{"formula": "La2Se3S", "sg": "Imm2, #44", "xc": "N12", "mixing energy relative to LaSe2 and LaS2 in the Immm structure [meV per atom]": 31.87}